rutile FeF<sub>2</sub> in P4<sub>2</sub>/mnm by r²SCAN+U => volume of the unit cell 73.56 Å³, number of atoms in the cell 6, volume per atom 12.26 Å³
monoclinic AlGa<sub>2</sub>P<sub>3</sub> in Cm by PBEsol+D3 => volume of the unit cell (Z = 4) 487.2 Å³, volume per atom 20.30 Å³